At the GGA-PBEsol level, MgZn3Zr4Rh4 (I4mm) shows a volume of the conventional unit cell of 391.4 Å³, a number of atoms in the cell of 24 and a volume per atom of 16.31 Å³.

According to optB88-vdW, MnBi2Se4 (R-3m) has a volume of the conventional unit cell (hexagonal axes, 21 atoms) of 572.3 Å³.

According to r²SCAN, ordered ZnSe0.4Te0.6 (R3m) has a volume of the conventional unit cell (hexagonal axes) of 785.8 Å³, a number of atoms in the cell of 30 and a volume per atom of 26.19 Å³.

According to r2SCAN+rVV10, Th(NH2)N (P21/c) has a volume of the conventional unit cell of 221.6 Å³ and a number of formula units Z of 4.

According to GGA-PBEsol, ordered Cd0.5Zn0.5Se (Cm) has a volume of the conventional unit cell (16 atoms) of 401.1 Å³.

According to LDA, HfSSe (P3m1) has a volume of the conventional unit cell of 66.10 Å³ and a number of formula units Z of 1.

According to HSE06+D3(BJ), C12H16NiO2S8 (P-1) has a volume of the conventional unit cell of 466.3 Å³ and a number of atoms in the cell of 39.

According to r²SCAN, ScNi4Co (F-43m) has a volume of the conventional unit cell of 295.5 Å³ and a number of atoms in the cell of 24.

According to r2SCAN+rVV10, ZrTaVO7 (P21/m) has a volume of the conventional unit cell (20 atoms) of 293.6 Å³.

According to GGA-PBEsol, tin ditelluride (P-3m1) has a volume of the conventional unit cell of 90.48 Å³ and a number of atoms in the cell of 3.

At the SevenNet-l3i5+D3(BJ) (machine-learned potential) level, Ba2SrTi3O9 (Pmm2) shows a volume of the conventional unit cell (Z = 1) of 190.7 Å³.

According to SevenNet-0 (machine-learned potential), MgCd2ZnSe4 (R3m) has a volume of the conventional unit cell (hexagonal axes) of 661.8 Å³ and a number of atoms in the cell of 24.

According to rev-vdW-DF2, NbW2TiSe8 (Pmm2) has a volume of the conventional unit cell (Z = 1) of 254.7 Å³.

At the PET-OMAD-S (machine-learned potential) level, Ga2NAs (P-4m2) shows a volume of the conventional unit cell of 65.66 Å³, a number of atoms in the cell of 4 and a volume per atom of 16.42 Å³.

According to MACE-MPA-0 (machine-learned potential), Ga3Sc2AlPN5 (P3) has a volume of the conventional unit cell of 162.6 Å³ and a number of formula units Z of 1.

According to GGA-PBEsol, Ti2ZrNbSi8 (Cm) has a volume of the conventional unit cell of 352.1 Å³, a number of formula units Z of 2 and a volume per atom of 14.67 Å³.